Crystal	Space group	expt.	Functional	E_form [eV/atom]
Ba2Pb	P4/nmm	Ba2Pb (Pnma): formation enthalpy -201 kJ/mol, or -0.694 eV/atom	DFT (PBE)	-0.49
triclinic Hf3 La2 O12 Sr3	No. 1	-	r2SCAN+rVV10	-3.65
KDA (KH2AsO4)	No. 122	formation enthalpy -271.2 kcal/mol (298 K)	hybrid DFT (HSE06)	-1.40
Sc2MnCo3	R-3m	-	DFT (r2SCAN)	-0.28
Be2Al3As3I4	C2221	-	HSE06+D3	-0.55
Ag2ZrBr6	P-31c	-	r2SCAN+rVV10	-1.06
tetragonal Ni1 Rh1 Sb1	No. 129	-	DFT (r2SCAN)	-0.29
hexagonal Lu1 O2 Rb1	No. 194	-	r2SCANh	-2.96
rhombohedral Al4 As1 Sb3	No. 160	-	PET-MAD-S 1.6 (machine-learned potential)	-0.32
tetragonal B2 Rh5 Sc3	No. 127	-	DFT (r2SCAN)	-0.94
orthorhombic Al2 Ni3 Si1	No. 63	-	DFT (r2SCAN)	-0.59
cubic Al1 Pt2 Ti1	No. 225	-	DFT (PBE)	-0.92